DFT results

Crystal & Symmetry & System & Method & Remark & Result \\
\hline
Zr3PdPt2Zn3 & P-62m & - & r²SCAN & - & avg. Bader charge (Zr) 1.73 e; avg. Bader charge (Pd) -1.14 e; avg. Bader charge (Pt) -1.95 e; avg. Bader charge (Zn) -0.05 e \\
CaLaCrVO6 & Pc & - & r2SCAN+U & - & CBM effective mass 6.50 m_0 \\
Rb2NaSc3F12 & R-3m & - & r²SCAN & - & ΔEf -3.84 eV/atom \\
ordered In0.5Ga0.5As & P-4m2 & La_{i} diffusion, ordered zinc-blende, q=+3 & r²SCAN & - & energy barrier for migration within the (0 0 1) plane 0.78 eV; upper-bound migration barrier for 3D percolation 1.15 eV \\
ordered CdGe0.5Si0.5As2 & I-4 & - & HSE & - & calculated bandgap 1.01 eV \\
Y2ZnS4 & Pnma & gap: HSE06, wavelength: 365, pitch: 164, height: 292 & an index that was given by hand & with an index that was given by hand & efficiency of one zone of a flat lens at a wavelength of 365 nm 73.2 %; n_film(365 nm) 2.80; k_film(365 nm) 0.03 \\
Ga3Al3AsSb5 & P3m1 & gallium-site cadmium (Cd_{Ga}) (site 2 of 3), on 1 of 12 sublattice sites & r²SCAN & - & a 4.299 Å; length of lattice vector c 21.18 Å; average distance from the impurity site to the 4 nearest atoms 2.755 Å; relative variation of the volume per atom 0.616 % \\
tetragonal PdHg(110)/orthorhombic Y4C5(010) stack & - & - & r2SCAN+rVV10 & - & work of separation 2.17 J/m²; shortest distance across the interface 2.08 Å; contact potential Vc 1.39 eV \\
Sc3Pd2Zn3Ga & P-6 & - & r²SCAN & - & ΔEf -0.68 eV/atom \\
Zn3CdHg2S6 & P1 & - & PBEsol0 & - & volume per atom 21.8 Å^3/atom \\
Er2AlSi2 & Immm & - & r²SCAN & - & ΔEf -0.78 eV/atom \\
Rb2AgBr2Cl2 & Pmm2 & - & HSE & - & calculated bandgap 1.43 eV \\